Calculated properties

According to r2SCAN fit to orders, Ca2CrNbO6 (space group P21/c, No. 14) (transition: Néel) has a Weiss temperature θ from a fit to spin-configuration energies of -108 K.